{"compound": "Ti4C3As", "space_group": "P63/mmc", "method": "r2SCAN meta-GGA", "magnetic moment [μB per formula unit]": 0.00}
{"compound": "NiFe5O8", "space_group": "P2/m", "method": "r²SCAN+U", "magnetic moment [μB per formula unit]": 2.00}
{"compound": "AlB2-type chromium diboride", "method": "r²SCAN+SOC", "remark": "other calculations of this phase find no net moment", "magnetic moment [μB per formula unit]": 2.02}
{"compound": "Hf2Zr5B4N4", "space_group": "P63/mmc", "method": "r2SCAN meta-GGA", "magnetic moment [μB per formula unit]": 0.00}
{"compound": "ScIn4F7", "space_group": "F-43m", "method": "r²SCAN+U", "magnetic moment [μB per formula unit]": 0.00}
{"compound": "Mg9In2N8", "space_group": "C2", "method": "r2SCAN meta-GGA", "magnetic moment [μB per formula unit]": 0.00}
{"compound": "UCoAs2", "space_group": "P4/nmm", "method": "DFT (PBE)", "magnetic moment [μB per formula unit]": 0.00}
{"compound": "GeH2·NH3·H2O", "space_group": "P21/c", "method": "r²SCAN+rVV10", "magnetic moment [μB per formula unit]": 0.00}
{"compound": "Pt4Mn3Fe", "space_group": "I4/mmm", "method": "r2SCAN meta-GGA", "remark": "not the ground state", "magnetic moment [μB per formula unit]": 17.31}
{"compound": "Mn2Ag3Ni3", "space_group": "P-4m2", "method": "DFT (PBE)", "remark": "another spin order may be lower", "magnetic moment [μB per formula unit]": 9.34}
{"compound": "MoPo2", "space_group": "P63/mmc", "method": "r²SCAN+rVV10", "magnetic moment [μB per formula unit]": 0.00}
{"compound": "LiAuGa", "space_group": "P-6m2", "method": "r2SCAN meta-GGA", "magnetic moment [μB per formula unit]": 0.00}
{"compound": "AgCSeO3F3", "space_group": "R-3", "method": "r²SCAN+rVV10", "magnetic moment [μB per formula unit]": 0.00}
{"compound": "ZrFeNi4", "space_group": "F-43m", "method": "DFT-LDA", "magnetic moment [μB per formula unit]": 3.70}
{"compound": "Ag2MnGeSe4", "space_group": "I-42m", "method": "DFT-LDA", "remark": "not the ground state", "magnetic moment [μB per formula unit]": 4.98}
{"compound": "SrZnBi2", "space_group": "I4/mmm", "method": "r2SCAN meta-GGA", "magnetic moment [μB per formula unit]": 0.00}
{"compound": "Ag8Hg4Ge3NbTe8S8", "space_group": "C2", "method": "r²SCAN+rVV10", "magnetic moment [μB per formula unit]": 0.00}
{"compound": "Cr2Mn", "space_group": "P-3m1", "method": "r²SCAN+rVV10", "magnetic moment [μB per formula unit]": 0.00}
{"compound": "Mn2MoO6", "space_group": "Pnma", "method": "r²SCAN+U", "magnetic moment [μB per formula unit]": 0.00}
{"compound": "Ni2CoAlS4", "space_group": "Cm", "method": "r2SCAN meta-GGA", "magnetic moment [μB per formula unit]": 0.00}
{"compound": "MnIrNiAl", "space_group": "Pmmm", "method": "PBEsol+SOC", "remark": "another spin order may be lower", "magnetic moment [μB per formula unit]": 4.31}
{"compound": "Mn2FeO3", "space_group": "P-3m1", "method": "RPBE", "magnetic moment [μB per formula unit]": 0.00}
{"compound": "CaLu2O4", "space_group": "Fd-3m", "method": "r²SCAN0", "magnetic moment [μB per formula unit]": 0.00}
{"compound": "MgSc2O4", "space_group": "Fd-3m", "method": "r²SCAN+U+rVV10", "magnetic moment [μB per formula unit]": 0.00}